Fm-3m lead selenide (110) grown on P3_121 tellurium(10-10)
functional: r2SCAN+rVV10 with HSE06 band edges
valence offset (film less substrate): 0.43 eV

ordered Zr2CS0.5Se0.5 [P-6m2, no. 187]
functional: hybrid DFT (HSE06)
bulk modulus: 170 GPa